Computed values

| compound | symmetry | observed | functional | result |
|---|---|---|---|---|
| Cs2KCoF6 | Immm | - | r2SCAN+U | shear modulus 16.8 GPa; Young's modulus of elasticity 44.2 GPa; negative ratio of transverse to axial strain 0.32; theoretical density 4.35 g/cm³; K 40.6 GPa; universal elastic anisotropy (A<sub>U</sub>) 0.43 |
| Ge<sub>3</sub>PSc<sub>8</sub>Se<sub>4</sub> | R-3m | - | r2SCAN meta-GGA | shear modulus 56.2 GPa; Young's modulus of elasticity 138 GPa; negative ratio of transverse to axial strain 0.23; theoretical density 4.67 g/cm³; K 83.6 GPa; universal elastic anisotropy (A<sub>U</sub>) 0.30 |
| GdNaO<sub>8</sub>S<sub>2</sub> | P2<sub>1</sub>/m | - | r2SCAN meta-GGA | shear modulus 24.1 GPa; Young's modulus of elasticity 61.2 GPa; negative ratio of transverse to axial strain 0.27; theoretical density 3.99 g/cm³; K 40.3 GPa; universal elastic anisotropy (A<sub>U</sub>) 3.2 |
| rutile O<sub>2</sub>Os | - | density 11.4 g/cm³ (rutile) | r2SCAN meta-GGA | shear modulus 109 GPa; Young's modulus of elasticity 292 GPa; negative ratio of transverse to axial strain 0.34; theoretical density 11.6 g/cm³; K 304 GPa; universal elastic anisotropy (A<sub>U</sub>) 4.7 |
| GeO<sub>5</sub>Y<sub>2</sub> | P2<sub>1</sub>/c | GeO5Y2 (phase not stated): density 4.83 g/cm³ | r2SCAN meta-GGA | shear modulus 49.0 GPa; Young's modulus of elasticity 130 GPa; negative ratio of transverse to axial strain 0.32; theoretical density 5.10 g/cm³; K 114 GPa; universal elastic anisotropy (A<sub>U</sub>) 2.6 |
| AlCaNi<sub>2</sub> | Fm-3m | - | r2SCAN meta-GGA | shear modulus 19 GPa; Young's modulus of elasticity 54 GPa |
| Fe<sub>2</sub>Hf<sub>3</sub>Rh<sub>3</sub>Sn<sub>3</sub> | Imm2 | - | r2SCAN meta-GGA | shear modulus 67 GPa; Young's modulus of elasticity 176 GPa |
| RuSi4P4 | P1 | - | r2SCAN+rVV10 | shear modulus 97 GPa; Young's modulus of elasticity 233 GPa |
| As<sub>3</sub>PSn<sub>2</sub>Zn<sub>2</sub> | C2 | - | r2SCAN+rVV10 | shear modulus 37.5 GPa; Young's modulus of elasticity 94.9 GPa; negative ratio of transverse to axial strain 0.27; theoretical density 5.33 g/cm³; K 67.6 GPa; universal elastic anisotropy (A<sub>U</sub>) 0.60 |
| Au<sub>2</sub>InLaSi | P4/nmm | - | r2SCAN meta-GGA | shear modulus 42.8 GPa; Young's modulus of elasticity 112 GPa; negative ratio of transverse to axial strain 0.31; theoretical density 10.4 g/cm³; K 99.8 GPa; universal elastic anisotropy (A<sub>U</sub>) 0.57 |
| Mg<sub>4</sub>PtSr | Pmma | - | r2SCAN meta-GGA | shear modulus 22.3 GPa; Young's modulus of elasticity 56.4 GPa; negative ratio of transverse to axial strain 0.27; theoretical density 4.25 g/cm³; K 40.2 GPa; universal elastic anisotropy (A<sub>U</sub>) 0.63 |
| ZnBeO2 | Pmc21 | - | r2SCAN meta-GGA | shear modulus 80 GPa; Young's modulus of elasticity 209 GPa |
| B<sub>4</sub>CaFe | Cmmm | - | r2SCAN meta-GGA | shear modulus 182 GPa; Young's modulus of elasticity 408 GPa; negative ratio of transverse to axial strain 0.12; theoretical density 4.09 g/cm³; K 179 GPa; universal elastic anisotropy (A<sub>U</sub>) 0.08 |
| CoGeMgRu | F-43m | - | r2SCAN meta-GGA | shear modulus 87.5 GPa; Young's modulus of elasticity 221 GPa; negative ratio of transverse to axial strain 0.26; theoretical density 8.14 g/cm³; K 154 GPa; universal elastic anisotropy (A<sub>U</sub>) 0.03 |
| C10H22O2 | P21/c | - | r2SCAN+rVV10 | shear modulus 7.6 GPa; Young's modulus of elasticity 19.5 GPa; negative ratio of transverse to axial strain 0.27; theoretical density 1.20 g/cm³; K 13.3 GPa; universal elastic anisotropy (A<sub>U</sub>) 3.7 |
| InNi<sub>6</sub>Ta | P6<sub>3</sub>/mmc | - | r2SCAN meta-GGA | shear modulus 94 GPa; Young's modulus of elasticity 246 GPa |